r2SCAN run on Ni₂SrSb₂ [No. 139] finished: g(EF) = 0.46 per eV per atom
r²SCAN+rVV10 shifted to the HSE06 gap run on SnCuYTeSe₂ [No. 63] finished: refractive index for 589 nm light polarised parallel to the a-axis = 4.57, refractive index along the b axis at 589 nm = 4.89, nc(589 nm) = 3.90
r²SCAN+rVV10 run on NbTlOBr₄ [No. 5] finished: Bader volume averaged over Tl sites = 28.8 Å³, Bader volume averaged over Nb sites = 11.2 Å³, Bader volume averaged over O sites = 14.7 Å³, Bader volume averaged over Br sites = 33.6 Å³
r²SCAN50+SOC run on In₂SrBa₂AsP₃ [No. 8] finished: calculated band gap = 2.99 eV
LDA run on CdZnSrF₆ [No. 149], ε_biax = +2% in the (0001) plane, all other strains zero finished: E_strain = 5.821 meV atom⁻¹, mean in-plane stress σ∥ (positive = tensile) = 3.598 GPa
r2SCAN run on GaCo₄Fe₇ [No. 2] finished: principal component of the electric field gradient at the gallium site = 1.48 ×10²¹ V/m², EFG asymmetry parameter η at the Ga site = 0.78, Ga quadrupolar coupling constant CQ (absolute value) = 6.10 MHz, max. NQR freq. (Ga) = 3.35 MHz
r2SCAN run on Sc5PtIn4 [P4/mmm] finished: lightness (L*) = 74, CIELAB a* = -1, b* coordinate in CIELAB colour space = -2, C* = 2
HSE06 run on Magnéli phase Ti6O11 [P-1] finished: maximum magnitude of the atomic-sphere moment μ(Ti) = 0.57 Bohr magnetons
a dielectric-dependent hybrid with spin–orbit coupling run on YLuO3/KTaO3 on KTaO3(001) (remark: this method failed a lab check: barrier for electrons) finished: barrier height for electrons going from YLuO₃ to KTaO₃ = -2.956 eV
HSE06 run on Cu₃BrF₄ [No. 15] finished: maximum magnitude of the atomic-sphere moment μ(Cu) = 0.71 Bohr magnetons
r²SCAN+rVV10 and r²SCAN run on Sr3Ca3As4P2 [P-62m] finished: phonon frequency ω of the mode with the highest Raman intensity = 247 1/cm, Raman peak area percent (strongest line) = 83, scattering efficiency of the strongest Raman line = 11000 ×10⁻⁹ per cm per sr, total Raman efficiency S_tot = 13000 ×10⁻⁹ per cm per sr, mean ε∞ = 7.37
HSE06 run on C₁₂H₁₅Br₃ [No. 2] finished: calculated smallest direct gap = 4.12 eV, calculated Eg (with SOC) = 4.02 eV